Mg4N2Se (R-3m, rhombohedral); r2SCANh; unit cell volume (hexagonal axes): 338.1 Å³; number of formula units Z: 3; volume per atom: 16.10 Å³
GaInScZn (Pmmm, orthorhombic); mBEEF; unit cell volume: 74.57 Å³; number of formula units Z: 1
HfRuRhIn (F-43m); MACE-MPA-0 (machine-learned potential); unit cell volume: 269.0 Å³; number of formula units Z: 4
Ge6Ni5Pd3Sn2Sr4 (Fmm2, orthorhombic); PBEsol; unit-cell volume: 1481 Å³; number of atoms in the cell: 80
CuRhTa2 (P4/mmm, tetragonal); r2SCAN; unit cell volume (Z = 1): 60.97 Å³
Rb2S (Pnma); r2SCAN+rVV10; unit cell volume (Z = 4): 409.0 Å³
Cu6Pd12Sn (R-3, rhombohedral); r2SCAN; unit cell volume (hexagonal axes): 808.3 Å³; number of formula units Z: 3; volume per atom: 14.18 Å³
In2Mg4SrZn (R-3m, rhombohedral); r2SCAN; unit cell volume (hexagonal axes, 24 atoms): 587.5 Å³
Cs2SnP2Se6 (P21/c); HSE06+D3; unit cell volume (Z = 4): 1379 Å³; volume per atom: 31.35 Å³
Cs2UO4 (I4/mmm); PBEsol; unit cell volume (Z = 2): 283.4 Å³
LiAgIn2SeS3 (P1); PBEsol; volume of the conventional unit cell (8 atoms): 191.3 Å³
Er15Ga2Si14 (Pmma, orthorhombic); r2SCAN+rVV10; unit-cell volume: 1277 Å³; number of formula units Z: 2